Computed values

Within r2SCAN, the (10-14) surface of YIn(BO3)2 (R-3) (ending in O over O and YInB2O2, from the bulk band edges) is found to have an E_vac − E_VBM of 7.12 eV.
Within r2SCAN+rVV10, Na₂B₂O₄(OH)₄·6H₂O (P1̄) is found to have a hole density-of-states effective mass of 14 m_0, a NV (300 K) of 1.3e+21 cm⁻³ and an energy offset between the first and second valence bands of 0.20 eV.
P-type transport in half-Heusler AuDyPb was studied in r2SCAN+SOC (remark: The undoped crystal's own electrons and holes change the coefficient by 10 μV/K or more up to 10²⁰ per cm³ at 300 K, up to 10²⁰ at 600 K and up to 10²⁰ at 900 K, and the second set's often at heavier doping and lower temperature too. Those values, of which some even have their sign reversed, hang on the overlap, and on giving electrons and holes the same relaxation time. r2SCAN can close a real gap. In the DFT code and without spin-orbit coupling, HSE06 gives these bands no gap), where its S at carrier concentration 1e+18 cm⁻³ and T = 900 K equals -59 uV/K, its S at carrier concentration 1e+19 cm⁻³ and T = 900 K equals -55 uV/K, its S at carrier concentration 1e+20 cm⁻³ and T = 900 K equals -20 uV/K and its S at carrier concentration 1e+21 cm⁻³ and T = 900 K equals 65 uV/K.
Ga₂Mg₈Rh (C2/m) was studied in r2SCAN, where its single-crystal elastic constant C11 equals 96.8 GPa, its single-crystal elastic constant C12 equals 19.2 GPa, its single-crystal elastic constant C13 equals 28.9 GPa, its single-crystal elastic constant C22 equals 110 GPa, its single-crystal elastic constant C23 equals 38.7 GPa and its single-crystal elastic constant C33 equals 99.0 GPa.
Within r2SCAN+rVV10 shifted to the HSE06 gap, BaAu2GeSe2S2 (C2) is found to have a calculated onset–gap separation (E_onset − E_gap) of 1.06 eV, a photon energy at which the direct absorption coefficient reaches 10 μm⁻¹ of 2.94 eV, an optical absorption coefficient for vertical transitions at a wavelength of 589 nm of 0.36 per μm and a η_max of an ideal 0.5 μm thick solar cell (direct transitions only) of 12.4 %.
K₂NbO₆Ta (R3m) was studied in PBEsol (remark: without LO-TO splitting), where its highest phonon wavenumber at q = 0 (without LO–TO splitting) equals 901 cm⁻¹.
A Li dopant on a Zn site (site 1 of 4) in Cd₃HgS₈Zn₄ (Pm) (1 in 8) was studied in SevenNet-0 (machine-learned potential), where its energy of substitution equals -0.26 eV.
CaGe₂Ir₂ (I4/mmm) was studied in r2SCAN, where its electronic DOS at the Fermi energy equals 0.25 per eV per atom.
Within SevenNet-0 (machine-learned potential), Ca2LaTaO6 (R-3) (remark: without LO-TO splitting) is found to have a highest phonon wavenumber at q = 0 (without LO–TO splitting) of 719 cm⁻¹.
Within r2SCAN, AlCr₄NiS₈ (F4̄3m) is found to have a conduction-band density-of-states effective mass of 2.0 m_0, a Nc at room temperature of 7.1e+19 cm⁻³, an energy offset of the next same-spin conduction band of 0.15 eV, an effective mass (holes) of 5.5 m_0, a hole density-of-states effective mass of 10 m_0 and a NV (300 K) of 8.2e+20 cm⁻³.
Ca₂GeN₄Si (I4̄2m) was studied in r2SCAN, where its total magnetic moment per atom equals 0.00 μB/atom.
Within r2SCAN+rVV10, Sr4As2Te (Fd-3m) is found to have a largest phonon frequency in the Brillouin zone of 195 cm⁻¹, a highest long-wavelength LO phonon frequency ωLO of 195 cm⁻¹, an average phonon frequency ⟨ω⟩ of 110 cm⁻¹, a Debye characteristic temperature from the first moment of the phonon spectrum of 212 K, a maximum phonon gap width Δω_max of 7 cm⁻¹ and a phonon zero-point energy EZP of 20.5 meV/atom.
Al₂Mg₂S₅ (P3̄m1) was studied in GW (G₀W₀@r2SCAN), where its calculated band gap Eg equals 3.84 eV.
Within r2SCAN+rVV10, BaAg2GeTeSe3 (P1) is found to have a calculated minimum vertical gap between the valence and conduction bands of 0.17 eV and a calculated energy gap including spin-orbit interaction of 0.19 eV.
PtTi₂ (I4/mmm) was studied in EAM (force field), where its Hill-averaged shear modulus GH equals 29.10 GPa, its modulus of elasticity (Hill average) equals 81.91 GPa, its elastic stiffness coefficient c11 equals 154.7 GPa, its elastic stiffness coefficient c12 equals 139.3 GPa, its elastic stiffness coefficient c13 equals 148.9 GPa and its elastic stiffness coefficient c33 equals 158.0 GPa.
Within PBEsol, Ag₃BiTe₄ (I4/mmm) is found to have a lowest optical phonon frequency at Γ (imaginary shown as negative) of 21.62 cm⁻¹.